r2SCAN meta-GGA predicts that MnCo2Zn (space group P4/mmm) has an average imaginary part of the interband relative permittivity (800–2500 nm) of 36.
r2SCAN meta-GGA predicts that Zr6AuC4 (space group Cmcm) has an average imaginary part of the interband relative permittivity (800–2500 nm) of 32.
r2SCAN meta-GGA gives ZrNbSi (space group I4/mmm) an average imaginary part of the interband relative permittivity (800–2500 nm) of 34.
r2SCAN meta-GGA gives HfNbRh6 (space group P4/mmm) an average imaginary part of the interband relative permittivity (800–2500 nm) of 39.